Computed values

| Crystal | Space group | Functional | Energy separation between the two highest valence bands [eV] |
|---|---|---|---|
| AgIn2AsS2 | I-4m2 | r2SCAN+rVV10 | 0.00 |
| Cs2AlBS4 | Fddd | r2SCAN+rVV10 | 0.00 |
| BaAl4As2O12 | I4/m | r2SCAN meta-GGA | 0.29 |
| cesium potassium copper phosphide Cs3K2CuP2 | R-3m | r2SCAN+rVV10 | 0.00 |
| SrAgSCl | R-3m | r2SCAN+rVV10 | 0.00 |
| Sr4Se3S | R-3m | r2SCAN+rVV10 | 0.00 |
| C10H13ClN4O | Cc | r2SCAN+rVV10 | 0.00 |
| strontium copper sulfide Sr2Cu2S3 | C2/m | r2SCAN meta-GGA | 0.00 |
| SrLaAgTe3 | P21/m | r2SCAN+rVV10 | 0.15 |
| BaSnO3 | C2/c | r2SCAN meta-GGA | 0.00 |
| NiP2O7 | R-3 | r2SCAN+U | 0.00 |
| sodium erbium thulium oxide Na3Er2TmO6 | C2/m | r2SCAN meta-GGA | 0.00 |
| C5H6O2S3Se | P21/c | r2SCAN+rVV10 | 0.00 |
| BaSrAgBi intermetallic | F-43m | r2SCAN+rVV10 | 1.49 |
| Na2LiInSb2 | Ibam | r2SCAN+rVV10 | 0.02 |
| SrHAsO4·H2O | Pbca | r2SCAN meta-GGA | 0.00 |
| Cs3LaAc2Te6 | C2/m | r2SCAN+rVV10 | 0.00 |
| Cs4HTeCl | I4mm | r2SCAN+rVV10 | 0.00 |
| C13H19ClGeN2 | P-1 | r2SCAN+rVV10 | 0.06 |
| Rb2KBi intermetallic | P63/mmc | r2SCAN+rVV10 | 0.00 |
| Ba2RuOF6 | Cc | r2SCAN meta-GGA | 0.00 |
| cesium cerium silver selenide Cs3Ce2AgSe6 | C2/m | r2SCAN+rVV10 | 0.06 |
| NaBaBi intermetallic | P-62m | r2SCAN+rVV10 | 0.16 |
| CsLi2BS3 | Pnma | r2SCAN meta-GGA | 0.00 |
| Cs2Cd2Te2Se | C2/m | r2SCAN+rVV10 | 0.17 |
| lithium silver magnesium bromide LiAgMgBr4 | Imma | r2SCAN+rVV10 | 0.00 |
| LaCu2ScO2Se2 | P4mm | r2SCAN meta-GGA | 0.00 |
| AgPSe3 | C2/m | r2SCAN+rVV10 | 0.00 |
| K3Nd3P4S16 | C2/c | r2SCAN+rVV10 | 0.00 |
| diindium triselenide | C2/m | r2SCAN+rVV10 | 0.00 |
| Nd2S3 | Pnma | r2SCAN meta-GGA | 0.00 |
| Ag6BrF7 | R3 | r2SCAN meta-GGA | 0.00 |